First-principles data

According to DFT (PBEsol), hexagonal Ru2Si (P-62m) has a unit cell volume (Z = 3) of 119.2 Å³.